{"compound": "NbWMn6", "space_group": "Cmme", "method": "r2SCAN", "net magnetic moment μ [μB per atom]": 0.00}
{"compound": "Pr3Al4AmO12", "space_group": "C2", "method": "r2SCAN", "electron band mass [m_0]": 8.80}